First-principles data

Ga2Ir4FeMg (P4/mmm) / r2SCAN / shear modulus 113 GPa / Young's modulus 292 GPa / Poisson ratio 0.29 / density 14.8 g/cm³ / hydrostatic bulk modulus 231 GPa / universal anisotropy index 0.16
Au2Ho5Sb (I4/mcm) / r2SCAN / states at the Fermi level 0.75 per eV per atom